First-principles data

monoclinic AuAg2Na3F6 in C2/m was studied in DFT-LDA, where its unit cell volume (Z = 2) equals 327.3 Å³.

tetragonal NaCoBa2N in P4/mmm was studied in DFT (PBEsol), where its unit cell volume equals 120.8 Å³ and its number of formula units Z equals 1.

Within DFT (r2SCAN), tetragonal ZnMgO2 in I-42d is found to have a volume of the unit cell of 189.0 Å³ and a number of formula units Z of 4.

Within MACE-MPA-0 (machine-learned potential), hexagonal GaTi4C2S in P-6m2 is found to have a volume of the unit cell of 104.8 Å³ and a number of atoms in the cell of 8.

CdInS2Cl in P2/m was studied in PET-MAD-S 1.6 (machine-learned potential), where its unit cell volume equals 120.0 Å³ and its number of atoms in the cell equals 5.

tetragonal BiSnZn2Ba in P4/nmm was studied in r2SCAN+rVV10, where its cell volume equals 265.6 Å³ and its number of atoms in the cell equals 10.

tetragonal TiAlTlSiO6 in I4_1/a was studied in r2SCAN+U, where its unit cell volume equals 2571 Å³ and its number of formula units Z equals 16.

rhombohedral Au4PdY in R3m was studied in DFT (PBEsol), where its cell volume (hexagonal axes) equals 331.8 Å³ and its number of atoms in the cell equals 18.

trigonal H8TiAs2F6 in P-3m1 was studied in rev-vdW-DF2, where its cell volume V equals 193.4 Å³ and its number of atoms in the cell equals 17.

Hf3ZrN in Pm-3m was studied in r2SCAN+D3(BJ), where its volume of the conventional unit cell (Z = 1) equals 90.54 Å³ and its volume per atom equals 18.11 Å³.

Within HSE12s, tetragonal Ti6C2N in P4_2/mnm is found to have a unit cell volume (Z = 2) of 225.5 Å³.

cubic Ca3SrO4 in Pm-3m was studied in hybrid DFT (HSE06), where its volume of the unit cell (8 atoms) equals 117.7 Å³.

rhombohedral Sn2Hf3O10 in R-3m was studied in DFT (r2SCAN), where its unit-cell volume (hexagonal axes) equals 483.9 Å³ and its number of atoms in the cell equals 45.

Within DFT (PBE), trigonal HgZnSSe in P3m1 is found to have a volume of the unit cell (4 atoms) of 101.0 Å³.

trigonal Na3ClBr2 in P-3m1 was studied in DFT (r2SCAN), where its volume of the conventional unit cell equals 149.1 Å³ and its number of formula units Z equals 1.

Within DFT (PBEsol), RbCdP in P4/nmm is found to have a volume of the conventional unit cell of 160.4 Å³, a number of formula units Z of 2 and a volume per atom of 26.73 Å³.

Y2TiPd6 in P6/mmm was studied in MACE-MPA-0 (machine-learned potential), where its cell volume V equals 164.8 Å³ and its number of formula units Z equals 1.

Within Stillinger-Weber (force field), rhombohedral Zn2Cd3S4Se in R3m is found to have a cell volume V (hexagonal axes, 30 atoms) of 693.7 Å³.

Within MS2, NbRu3B in Pm-3m is found to have a unit cell volume (Z = 1) of 65.77 Å³.

Within r2SCAN+rVV10, cubic BiNaCs2 in F-43m is found to have a cell volume V of 663.7 Å³ and a number of formula units Z of 4.

tetragonal PbAu2Ca6Cs2Sb3 in P4mm was studied in r2SCAN+rVV10, where its cell volume equals 466.9 Å³, its number of formula units Z equals 1 and its volume per atom equals 33.35 Å³.

orthorhombic Zr2SiPb in Pmn2_1 was studied in DFT-LDA, where its volume of the unit cell equals 160.5 Å³ and its number of formula units Z equals 2.

Within DFT (PBE), 1T-RhTe2 in P-3m1 is found to have a unit-cell volume of 74.39 Å³, a number of atoms in the cell of 3 and a volume per atom of 24.80 Å³.

Within TM, monoclinic TiMg2SiN4 in Pm is found to have a unit cell volume (8 atoms) of 91.80 Å³ and a volume per atom of 11.48 Å³.

Within DFT (PBEsol), hexagonal TlBa3N in P6_3/mmc is found to have a unit cell volume (10 atoms) of 340.1 Å³.

Within MACE-MPA-0 (machine-learned potential), cubic Rh6Sc2B in Fm-3m is found to have a unit cell volume (Z = 4) of 519.4 Å³.

tetragonal Al2NiCo in P4/mmm was studied in DFT (PBEsol), where its volume of the unit cell equals 46.00 Å³, its number of formula units Z equals 1 and its volume per atom equals 11.50 Å³.

Within DFT (r2SCAN), NpI3 in P63/m (remark: not the ground state) is found to have a cell volume V (Z = 2) of 313.9 Å³.

tetragonal ZnCoY2C in P4/mmm was studied in DFT (r2SCAN), where its volume of the conventional unit cell (5 atoms) equals 90.25 Å³.

tetragonal GeW2 in I4/mmm was studied in DFT (PBE), where its conventional cell volume (6 atoms) equals 93.82 Å³.

monoclinic ReSr2LiN4 in P2_1/m was studied in r2SCAN+rVV10, where its cell volume (Z = 2) equals 235.0 Å³.

cubic Zr3GeO8 in P-43m was studied in hybrid DFT (HSE06), where its cell volume (12 atoms) equals 128.7 Å³.